Simulation summary

r2SCAN+rVV10 run on orthorhombic TaNi3(010)/hexagonal Mg(10-11) junction finished: ideal work of separation (W_sep) = 3.54 J m-2, d_min (film–substrate) = 2.47 Å, contact potential = 0.929 eV
DFT-r2SCAN run on double perovskite CdSr2TeO6 finished: bulk-to-shear modulus ratio = 2.43, longitudinal wave velocity = 5.68 km/s, transverse sound velocity = 2.93 km/s, Debye sound velocity v_D = 3.28 km/s, Debye temperature (Θ_D) = 407 K, κ_L,min = 1.1 W/(m·K)